DFT results

DFT (LDA) predicts that PdTiZr (I4mm) has a unit cell volume (Z = 2) of 101.9 Å³.

r²SCAN+U gives Co6Zn2Sr12O25 (C2/m) a cell volume V of 1193 Å³ and a number of formula units Z of 2.

r²SCANh gives Al8In7Cu16YSe16S16 (P1) a cell volume (Z = 1) of 1372 Å³.

r²SCAN+rVV10 predicts that As2O3 (Fdd2) has a volume of the conventional unit cell (Z = 8) of 651.2 Å³ and a volume per atom of 16.28 Å³.

optB86b-vdW predicts that scacchite (MnCl2) (R-3m) has a conventional cell volume (hexagonal axes, 9 atoms) of 201.5 Å³ and a volume per atom of 22.39 Å³.

revTPSS gives Nb3Ta2Zr (P4/mmm) a volume of the conventional unit cell of 110.6 Å³ and a number of atoms in the cell of 6.

DFT (r2SCAN) gives Ag2Sc (I4/mmm) a cell volume V of 111.3 Å³ and a number of formula units Z of 2.

DFT (r2SCAN) predicts that PtTi2SiGe (Immm) has a volume of the conventional unit cell of 608.3 Å³ and a number of atoms in the cell of 40.

DFT (r2SCAN) predicts that ZrTi2O (Cmmm) has a conventional cell volume of 118.4 Å³, a number of atoms in the cell of 8 and a volume per atom of 14.80 Å³.

rVV10 predicts that C8H18P2O4 (C2/m) has a volume of the unit cell of 632.6 Å³ and a number of formula units Z of 2.

hybrid DFT (HSE06) predicts that Bi2LiK2RbCs2 (R3m) has a unit cell volume (hexagonal axes) of 1053 Å³ and a number of atoms in the cell of 24.

DFT (r2SCAN) gives antiperovskite CuMn3N a cell volume of 60.95 Å³ and a number of atoms in the cell of 5.

r²SCAN+rVV10 predicts that ScSbF6 (Pc) has a volume of the conventional unit cell of 214.2 Å³ and a number of formula units Z of 2.

MACE-MPA-0 (machine-learned potential) gives PbFe3 (P4mm) (remark: not the ground state; doubtful) a unit cell volume of 59.16 Å³ and a number of atoms in the cell of 4.

DFT (r2SCAN) predicts that BeNi3 (P4/mmm) has a unit cell volume of 76.72 Å³ and a number of formula units Z of 2.

r²SCAN+rVV10 predicts that NiTlCl3 (R-3m) has a unit-cell volume (hexagonal axes, 45 atoms) of 1021 Å³.

PBE+D3(BJ) predicts that bct Sn (I4/mmm) has a volume of the conventional unit cell (2 atoms) of 52.95 Å³.

PET-OMAD-S (machine-learned potential) gives Mo5Nb2 (C2/m) a unit-cell volume of 222.4 Å³, a number of formula units Z of 2 and a volume per atom of 15.89 Å³.

DFT (r2SCAN) gives USbTe (P4/nmm) a cell volume (Z = 2) of 176.2 Å³.

DFT (r2SCAN) predicts that TiMg2O4 (R-3) has a unit cell volume (hexagonal axes, 126 atoms) of 1746 Å³.

BLYP gives YTe3 (Cmcm) (remark: it relaxed far from the starting structure) a volume of the conventional unit cell (Z = 4) of 771.4 Å³ and a volume per atom of 48.21 Å³.

DFT-PBE gives Al3As2Sb (P3m1) (remark: doubtful) a unit cell volume (6 atoms) of 154.2 Å³.

DFT-PBE predicts that Nb3AsP2 (Imm2) has a volume of the conventional unit cell (24 atoms) of 397.7 Å³ and a volume per atom of 16.57 Å³.

r²SCAN+D3(BJ)-ATM gives Al2GaInO6 (C2/c) a cell volume (40 atoms) of 459.8 Å³.